LaIrGeN, slab cut parallel to the (100) plane, about 10 Å thick (on the ordered crystal's own axes) by MS-PBEl -> density of states within about 0.2 eV of the Fermi level 0.352 states/eV per atom